Simulation summary

## NbRu3Si2 (space group P4/mmm, No. 123)
r2SCAN meta-GGA results
E_above_hull: 43 meV per atom
cohesive energy: 6.34 eV per atom
total density of states (TDOS) at E_F: 0.51 per eV per atom
Sommerfeld parameter γ from the bare DOS at E_F: 7.26 mJ/(mol K²)
calculated density: 9.32 g/cm^3

## Sc5Hf3As8 (space group R-3m)
r2SCAN meta-GGA results
E_above_hull: 2 meV per atom
cohesive energy: 5.33 eV per atom
total density of states (TDOS) at E_F: 0.32 per eV per atom
Sommerfeld parameter γ from the bare DOS at E_F: 12.0 mJ/(mol K²)
calculated density: 7.02 g/cm^3
formation energy with SOC: -1.441 eV per atom

## Ti4AgGa5 (space group P4/mmm, No. 123)
r2SCAN meta-GGA results
E_above_hull: 53 meV per atom
cohesive energy: 3.99 eV per atom
total density of states (TDOS) at E_F: 0.55 per eV per atom
Sommerfeld parameter γ from the bare DOS at E_F: 12.9 mJ/(mol K²)
calculated density: 6.88 g/cm^3

## MgMoRh6 (space group P4/mmm, No. 123)
r2SCAN meta-GGA results
E_above_hull: 0.0 meV per atom
cohesive energy: 5.28 eV per atom
total density of states (TDOS) at E_F: 0.81 per eV per atom
Sommerfeld parameter γ from the bare DOS at E_F: 15.36 mJ/(mol K²)
calculated density: 10.87 g/cm^3

## ZrNb2 (space group I4/mmm, No. 139)
r2SCAN meta-GGA results
E_above_hull: 55 meV per atom
cohesive energy: 6.13 eV per atom
total density of states (TDOS) at E_F: 1.36 per eV per atom
Sommerfeld parameter γ from the bare DOS at E_F: 9.63 mJ/(mol K²)
calculated density: 7.77 g/cm^3

## Pu2RuPb (space group P4/mmm, No. 123)
r2SCAN meta-GGA results
E_above_hull: 46 meV per atom
cohesive energy: 4.23 eV per atom
total density of states (TDOS) at E_F: 0.98 per eV per atom
Sommerfeld parameter γ from the bare DOS at E_F: 9.24 mJ/(mol K²)
calculated density: 13.75 g/cm^3
formation energy with SOC: -0.361 eV per atom

## Bi2MnRhO8 (space group Cmmm, No. 65)
r2SCAN meta-GGA results
E_above_hull: 169 meV per atom
cohesive energy: 4.15 eV per atom
total density of states (TDOS) at E_F: 0.21 per eV per atom
Sommerfeld parameter γ from the bare DOS at E_F: 6.1 mJ/(mol K²)
calculated density: 8.04 g/cm^3
formation energy with SOC: -1.072 eV per atom

## HfCu4Zn5 (space group P4/mmm, No. 123)
r2SCAN meta-GGA results
E_above_hull: 46 meV per atom
cohesive energy: 3.05 eV per atom
total density of states (TDOS) at E_F: 0.35 per eV per atom
Sommerfeld parameter γ from the bare DOS at E_F: 8.3 mJ/(mol K²)
calculated density: 9.35 g/cm^3
formation energy with SOC: -0.123 eV per atom

## Ti6NbIn (space group Pm-3, No. 200)
r2SCAN meta-GGA results
E_above_hull: 62 meV per atom
cohesive energy: 4.65 eV per atom
total density of states (TDOS) at E_F: 1.09 per eV per atom
Sommerfeld parameter γ from the bare DOS at E_F: 20.56 mJ/(mol K²)
calculated density: 5.73 g/cm^3

## NiPd5S (space group P4/mmm, No. 123)
r2SCAN meta-GGA results
E_above_hull: 61 meV per atom
cohesive energy: 4.12 eV per atom
total density of states (TDOS) at E_F: 0.50 per eV per atom
Sommerfeld parameter γ from the bare DOS at E_F: 8.19 mJ/(mol K²)
calculated density: 9.97 g/cm^3

## Hf2NbAg (space group P4/mmm, No. 123)
r2SCAN meta-GGA results
E_above_hull: 89 meV per atom
cohesive energy: 5.50 eV per atom
total density of states (TDOS) at E_F: 0.90 per eV per atom
Sommerfeld parameter γ from the bare DOS at E_F: 8.52 mJ/(mol K²)
calculated density: 11.72 g/cm^3
formation energy with SOC: 0.008 eV per atom

## Ag2InSn (space group P4/mmm, No. 123)
r2SCAN meta-GGA results
E_above_hull: 134 meV per atom
cohesive energy: 2.76 eV per atom
total density of states (TDOS) at E_F: 0.32 per eV per atom
Sommerfeld parameter γ from the bare DOS at E_F: 3.00 mJ/(mol K²)
calculated density: 8.85 g/cm^3
formation energy with SOC: 0.093 eV per atom

## Pt7Ga2Sn (space group I4/mmm, No. 139)
r2SCAN meta-GGA results
E_above_hull: 42 meV per atom
cohesive energy: 5.33 eV per atom
total density of states (TDOS) at E_F: 0.27 per eV per atom
Sommerfeld parameter γ from the bare DOS at E_F: 6.3 mJ/(mol K²)
calculated density: 16.47 g/cm^3
formation energy with SOC: -0.418 eV per atom

## Ta5Cr4Rh (space group P4/mmm, No. 123)
r2SCAN meta-GGA results
E_above_hull: 87 meV per atom
cohesive energy: 5.98 eV per atom
total density of states (TDOS) at E_F: 0.58 per eV per atom
Sommerfeld parameter γ from the bare DOS at E_F: 13.7 mJ/(mol K²)
calculated density: 13.48 g/cm^3
formation energy with SOC: -0.072 eV per atom

## PdPt2B (space group Pnma, No. 62)
r2SCAN meta-GGA results
E_above_hull: 5 meV per atom
cohesive energy: 5.66 eV per atom
total density of states (TDOS) at E_F: 0.40 per eV per atom
Sommerfeld parameter γ from the bare DOS at E_F: 3.76 mJ/(mol K²)
calculated density: 15.97 g/cm^3
formation energy with SOC: -0.223 eV per atom

## Eu3O(OH)4 (space group P-3m1)
r²SCAN+rVV10 results
E_above_hull: 78 meV per atom
cohesive energy: 4.67 eV per atom
total density of states (TDOS) at E_F: 0.20 per eV per atom
Sommerfeld parameter γ from the bare DOS at E_F: 5.6 mJ/(mol K²)
calculated density: 5.78 g/cm^3